[MEAM (force field)] Fe-Co-Ni compound Fe5Co2Ni3 in P2/m, #10: conventional cell volume (10 atoms) = 114.9 Å³, volume per atom = 11.49 Å³
[revPBE] ordered Ge2.5Sn0.5N4 in Pm, #6: cell volume V (14 atoms) = 190.7 Å³, volume per atom = 13.62 Å³
[DFT-PBE] Co2ZrSi2 (cobalt zirconium silicide) in I4/mmm, #139: unit-cell volume (Z = 2) = 136.0 Å³
[SevenNet-0 (machine-learned potential)] Hf2NSe in P6_3/mmc, #194: volume of the conventional unit cell (Z = 2) = 124.4 Å³, volume per atom = 15.55 Å³
[DFT-r2SCAN] BaSr2CrF8 (barium strontium chromium fluoride) in P-1, #2: unit-cell volume = 198.0 Å³, number of atoms in the cell = 12
[rev-vdW-DF2] HfTe3 (hafnium telluride) in Cmcm, #63: unit cell volume = 448.8 Å³, number of formula units Z = 4
[PBE+U] SrGe2V2O8 in P-3c1, #165: volume of the conventional unit cell = 426.9 Å³, number of formula units Z = 2
[r²SCAN+D3(BJ)] HfZrTiTe6 (hafnium zirconium titanium telluride) in Cm, #8: conventional cell volume (18 atoms) = 531.9 Å³
[DFT-r2SCAN] VNi7 in P-6m2: unit cell volume (8 atoms) = 85.02 Å³
[DFT-r2SCAN] AgTlSe2 in I-4m2: conventional cell volume = 202.0 Å³, number of atoms in the cell = 8
[r²SCAN+rVV10] KY2AgSe4 in Cmcm: conventional cell volume = 842.9 Å³, number of formula units Z = 4, volume per atom = 26.34 Å³
[GFN1-xTB (tight binding)] Nb2S3Se in P3m1 (remark: doubtful: it relaxed to a cell whose proportions differ from the given one's by over 8%): unit cell volume (6 atoms) = 98.96 Å³, volume per atom = 16.49 Å³
[MACE-MPA-0 (machine-learned potential)] Nb-Co-Pt-Al compound Nb4CoPt3Al4 in Pm, #6: volume of the conventional unit cell = 188.9 Å³, number of formula units Z = 1
[DFT-r2SCAN] Sr-Zn-Sn compound SrZnSn in P6_3/mmc, #194: unit-cell volume (Z = 2) = 169.3 Å³
[GFN1-xTB (tight binding)] W-Mo compound W6Mo in Fmmm, #69: volume of the unit cell = 484.0 Å³, number of atoms in the cell = 28
[DFT-r2SCAN] K6(CO3)2(O2) in P1, #1: volume of the unit cell = 267.5 Å³, number of formula units Z = 1, volume per atom = 16.72 Å³